First-principles data

DFT-r2SCAN run on Co2FeV [P4/mmm] finished: mean formation energy of a set of vacancies = 1.89 eV
DFT-r2SCAN run on UFe2Si2 [I4/mmm] finished: mean formation energy of a set of vacancies = 2.30 eV
DFT-r2SCAN run on Co2Ga3 [P-3m1] finished: mean formation energy of a set of vacancies = 0.60 eV
DFT-r2SCAN run on NiZn4Zr [Pmma] finished: mean formation energy of a set of vacancies = 0.60 eV
DFT-r2SCAN run on Al5U [Cmmm] finished: mean formation energy of a set of vacancies = 0.99 eV
DFT-r2SCAN run on Co5FeGa4 [P4/mmm] finished: mean formation energy of a set of vacancies = 0.61 eV
DFT-r2SCAN run on Al4Np [Imma] finished: mean formation energy of a set of vacancies = 1.53 eV